{"formula": "Au3Ti2Mg", "sg": "P4/mmm", "xc": "PBEsol", "unit cell volume [Å³]": 100.2, "number of formula units Z": 1}
{"formula": "NiAs-type vanadium phosphide", "xc": "PBEsol", "unit cell volume (4 atoms) [Å³]": 51.98, "volume per atom [Å³]": 13.00}
{"formula": "MnTe8S6O29(SO3)", "sg": "P1", "xc": "r2SCAN", "unit cell volume (Z = 1) [Å³]": 736.8}
{"formula": "Al2CuKSe4", "sg": "I-4", "xc": "HSE06", "unit cell volume (Z = 2) [Å³]": 411.2, "volume per atom [Å³]": 25.70}
{"formula": "C4H13Cl2N5O2", "sg": "C2/c", "xc": "r2SCAN+rVV10", "unit cell volume [Å³]": 1003, "number of atoms in the cell": 104, "volume per atom [Å³]": 9.640}
{"formula": "ZnCa2As2", "sg": "Cmc21", "xc": "r2SCAN", "unit cell volume (20 atoms) [Å³]": 474.4}
{"formula": "Bi2LiK2RbCs2", "sg": "R3m", "xc": "r2SCAN", "unit cell volume (hexagonal axes) [Å³]": 1042, "number of atoms in the cell": 24}
{"formula": "manganese(III) oxyhydroxide (MnO(OH))", "sg": "P1", "xc": "r2SCAN+U", "unit cell volume (Z = 3) [Å³]": 102.1, "volume per atom [Å³]": 8.510}
{"formula": "hcp ruthenium metal", "xc": "GFN1-xTB (tight binding)", "unit cell volume (2 atoms) [Å³]": 28.13}
{"formula": "CsAu3S2", "sg": "P-3m1", "xc": "r2SCAN+rVV10", "unit cell volume [Å³]": 167.0, "number of atoms in the cell": 6}
{"formula": "ZnCd2S2Te", "sg": "Imm2", "xc": "Stillinger-Weber (force field)", "unit cell volume (12 atoms) [Å³]": 310.8}
{"formula": "NbTa", "sg": "Cmmm", "xc": "PET-OMat-S (machine-learned potential)", "unit cell volume [Å³]": 73.18, "number of formula units Z": 2}
{"formula": "anti-CdCl2-type cesium monoxide", "xc": "SevenNet-l3i5 (machine-learned potential)", "unit cell volume (hexagonal axes, Z = 3) [Å³]": 325.9}
{"formula": "scheelite lutetium niobate", "sg": "I41/a", "xc": "HSE06", "unit cell volume [Å³]": 287.7, "number of atoms in the cell": 24, "volume per atom [Å³]": 11.99}
{"formula": "AlScN2", "sg": "C2/m", "xc": "PET-OMat-S (machine-learned potential)", "unit cell volume [Å³]": 161.5, "number of formula units Z": 4}
{"formula": "Cs3SeO4F", "sg": "I4/mcm", "xc": "PBEsol", "unit cell volume [Å³]": 786.0, "number of formula units Z": 4}
{"formula": "Pd2YLa", "sg": "P4/mmm", "xc": "r2SCAN", "unit cell volume [Å³]": 92.19, "number of atoms in the cell": 4, "volume per atom [Å³]": 23.05}
{"formula": "CsCl-type AuMn", "xc": "PBE", "unit cell volume [Å³]": 32.71, "number of formula units Z": 1}
{"formula": "LaCu2Al5", "sg": "Immm", "xc": "r2SCAN", "unit cell volume (Z = 2) [Å³]": 280.5}
{"formula": "ZnCO3·5H2O", "sg": "P1", "xc": "r2SCAN+rVV10", "unit cell volume [Å³]": 163.4, "number of formula units Z": 1}
{"formula": "Zn2Au9", "sg": "C2/m", "xc": "r2SCAN", "unit cell volume [Å³]": 372.7, "number of formula units Z": 2, "volume per atom [Å³]": 16.94}
{"formula": "GaInAg2S4", "sg": "I-4", "xc": "PBE", "unit cell volume [Å³]": 379.0, "number of formula units Z": 2, "volume per atom [Å³]": 23.69}
{"formula": "AuYBaSe3", "sg": "P21/m", "xc": "r2SCAN+rVV10", "unit cell volume (Z = 2) [Å³]": 327.2}
{"formula": "MnLi2O2F", "sg": "Cc", "xc": "PBEsol", "unit cell volume [Å³]": 209.5, "number of formula units Z": 4}
{"formula": "PdNbSi", "sg": "Pnma", "xc": "PET-OMAD-S (machine-learned potential)", "unit cell volume [Å³]": 177.4, "number of formula units Z": 4, "volume per atom [Å³]": 14.79}
{"formula": "Sb4TeSe3I4", "sg": "P3m1", "xc": "HSE06+D3", "unit cell volume (Z = 1) [Å³]": 410.0}
{"formula": "NbTi2CN2", "sg": "Imm2", "xc": "PET-MAD-S 1.6 (machine-learned potential)", "unit cell volume (Z = 2) [Å³]": 122.9}
{"formula": "Hf5C2", "sg": "Cm", "xc": "r2SCAN", "unit cell volume (84 atoms) [Å³]": 1434}
{"formula": "ScTaO2", "sg": "R3m", "xc": "PBEsol", "unit cell volume (hexagonal axes) [Å³]": 131.7, "number of atoms in the cell": 12, "volume per atom [Å³]": 10.98}
{"formula": "SnAs3", "sg": "R-3m", "xc": "r2SCAN+rVV10", "unit cell volume (hexagonal axes, 72 atoms) [Å³]": 1863}
{"formula": "Pt9CaBa2", "sg": "R-3m", "xc": "r2SCAN", "unit cell volume (hexagonal axes, Z = 3) [Å³]": 711.4}
{"formula": "InNiCoZr", "sg": "F-43m", "xc": "r2SCAN", "unit cell volume (16 atoms) [Å³]": 249.9, "volume per atom [Å³]": 15.62}